First-principles data

| crystal | space group | theory | result |
|---|---|---|---|
| Y4TeSe5 | C2/m | r2SCAN+rVV10 | m*_DOS (electrons) 1.0 m_0; effective conduction band density of states (300 K) 2.6e+19 cm^-3; energy distance from the lowest conduction band to the next 1.99 eV; effective mass (holes) 0.70 m_0; hole DOS mass mdh 0.80 m_0; effective density of states for holes at T = 300 K 1.8e+19 cm^-3 |
| Tl3AcAs2O6 | P-3m1 | DFT (r2SCAN) | m*_DOS (electrons) 12 m_0; effective conduction band density of states (300 K) 9.8e+20 cm^-3; energy distance from the lowest conduction band to the next 0.00 eV; effective mass (holes) 1.2 m_0; hole DOS mass mdh 3.4 m_0; effective density of states for holes at T = 300 K 1.6e+20 cm^-3 |
| Sr4SbSe2Cl | I4/mmm | r2SCAN+rVV10 | m*_DOS (electrons) 0.77 m_0; effective conduction band density of states (300 K) 1.7e+19 cm^-3; energy distance from the lowest conduction band to the next 0.00 eV; effective mass (holes) 0.49 m_0; hole DOS mass mdh 0.80 m_0; effective density of states for holes at T = 300 K 1.8e+19 cm^-3 |
| KNa4CuO2Se | P4/mmm | DFT (r2SCAN) | m*_DOS (electrons) 0.77 m_0; effective conduction band density of states (300 K) 1.7e+19 cm^-3; energy distance from the lowest conduction band to the next 2.03 eV; effective mass (holes) 7.4 m_0; hole DOS mass mdh 9.3 m_0; effective density of states for holes at T = 300 K 7.1e+20 cm^-3 |
| Fe5Ge3O12 | Fdd2 | r2SCAN+U | m*_DOS (electrons) 6.0 m_0; effective conduction band density of states (300 K) 3.7e+20 cm^-3; E(next same-spin CB) − E(lowest CB) 0.01 eV; hole DOS mass mdh 24 m_0; effective density of states for holes at T = 300 K 2.9e+21 cm^-3; separation of the two highest valence bands in the VBM spin channel 0.08 eV |
| AgBiSnS4 | Imma | r2SCAN+rVV10 | m*_DOS (electrons) 0.32 m_0; effective conduction band density of states (300 K) 4.5e+18 cm^-3; energy distance from the lowest conduction band to the next 0.06 eV; effective mass (holes) 1.4 m_0; hole DOS mass mdh 2.5 m_0; effective density of states for holes at T = 300 K 9.9e+19 cm^-3 |
| Fr5ReO6 | C2/m | DFT (r2SCAN) | m*_DOS (electrons) 0.41 m_0; effective conduction band density of states (300 K) 6.6e+18 cm^-3; energy distance from the lowest conduction band to the next 0.59 eV; effective mass (holes) 6.7 m_0; hole DOS mass mdh 10 m_0; effective density of states for holes at T = 300 K 8.5e+20 cm^-3 |
| Cd4SiSe6 | Cc | r2SCAN+rVV10 | m*_DOS (electrons) 0.16 m_0; effective conduction band density of states (300 K) 1.5e+18 cm^-3; energy distance from the lowest conduction band to the next 1.33 eV; effective mass (holes) 1.1 m_0; hole DOS mass mdh 1.3 m_0; effective density of states for holes at T = 300 K 3.6e+19 cm^-3 |
| RbAgAuCl6 | P1 | r2SCAN+rVV10 | m*_DOS (electrons) 6.4 m_0; effective conduction band density of states (300 K) 4e+20 cm^-3; E(next same-spin CB) − E(lowest CB) 0.61 eV; effective mass (holes) 15 m_0; hole DOS mass mdh 13 m_0; effective density of states for holes at T = 300 K 1.1e+21 cm^-3 |
| V2O5 | Pbam | DFT (r2SCAN) | m*_DOS (electrons) 1.4 m_0; effective conduction band density of states (300 K) 4.3e+19 cm^-3; energy distance from the lowest conduction band to the next 0.21 eV; effective mass (holes) 2.6 m_0; hole DOS mass mdh 3.7 m_0; effective density of states for holes at T = 300 K 1.8e+20 cm^-3 |
| AgVO3 | P2_1/m | DFT (r2SCAN) | m*_DOS (electrons) 1.7 m_0; effective conduction band density of states (300 K) 5.4e+19 cm^-3; energy distance from the lowest conduction band to the next 0.58 eV; effective mass (holes) 2.8 m_0; hole DOS mass mdh 3.6 m_0; effective density of states for holes at T = 300 K 1.7e+20 cm^-3 |
| CsPmSnS3 | P2_1/m | r2SCAN+rVV10 | m*_DOS (electrons) 0.95 m_0; effective conduction band density of states (300 K) 2.3e+19 cm^-3; energy distance from the lowest conduction band to the next 0.48 eV; effective mass (holes) 1.4 m_0; hole DOS mass mdh 4.9 m_0; effective density of states for holes at T = 300 K 2.7e+20 cm^-3 |